Simulation summary

Calculations on the Mg2 Pt1 Zn1(100) surface [Fm-3m] with RPBE yield an adsorption energy of H by RPBE of -0.33 eV, an adsorption energy of CO by RPBE of -0.23 eV and an adsorption energy of H less that of CO by RPBE of -0.10 eV.

With RPBE, we obtain for the C4 Hf2 Nb3(31-2) surface [C2/m] an adsorption energy of H by RPBE of -0.65 eV, an adsorption energy of N by RPBE of -2.15 eV and an adsorption energy of H less that of N by RPBE of 1.50 eV.

Calculations on the Ag4 Nd3 Si4(121) surface [Immm] with RPBE yield an adsorption energy of H by RPBE of -0.37 eV.

With RPBE, we obtain for the Ca1 Co2 Si2(001) surface [I4/mmm] an adsorption energy of H by RPBE of -0.25 eV, an adsorption energy of N by RPBE of 0.15 eV and an adsorption energy of H less that of N by RPBE of -0.40 eV.

Calculations on the Ac2 Pb1 Sb1(10-14) surface [R-3m] with RPBE yield an adsorption energy of H by RPBE of -0.11 eV, an adsorption energy of CO by RPBE of -0.61 eV and an adsorption energy of H less that of CO by RPBE of 0.50 eV.